Simulation summary

Crystal; Symmetry; Method; Lowest q = 0 optical phonon frequency ν_opt (minus sign if imaginary) [cm-1]; Directionally averaged linear coefficient of thermal expansion (CTE) at room temperature [ppm/K]; Grüneisen parameter at room temperature; Cp at room temperature [J/(mol K)]; Entropy (298.15 K) [J/(mol K)]
CaAuO₂; C2/m, monoclinic; PET-OMAD-S (machine-learned potential); 72.99; 11.59; 1.371; 85.48; 104.00